Q: What does HSE06 give for stannite copper cadmium germanium selenide (-3.6% (001) biaxial strain)?
A: The theoretical direct gap E$_{g}$,dir is 0.998 eV, the strain-induced change in total energy is 15.04 meV atom⁻¹ and the average in-plane stress (tensile positive) is -2.874 GPa.
As measured, unstrained Cu2CdGeSe4 (α, stannite type, I-42m) has a band gap of 1.29 eV.

Q: What does HSE06 give for Cs$_{2}$Mg$_{3}$Zr$_{2}$S$_{8}$ (cesium magnesium zirconium sulfide) (P$\bar{1}$, triclinic)?
A: The theoretical direct gap E$_{g}$,dir is 2.955 eV.

Q: What does PBEsol give for the (100) surface plane of CaMgTaN$_{3}$ (calcium magnesium tantalum nitride) (P2$_{1}$/m, monoclinic) (11.5 Å thin film)?
A: The theoretical direct gap E$_{g}$,dir is 0.805 eV.

Task: estimate the r²SCAN+D3(BJ) result for HfPt$_{2}$S$_{2}$Se$_{4}$ (P3m1, trigonal) (at 1.5 gigapascals).
Answer: theoretical direct gap E$_{g}$,dir 1.026 eV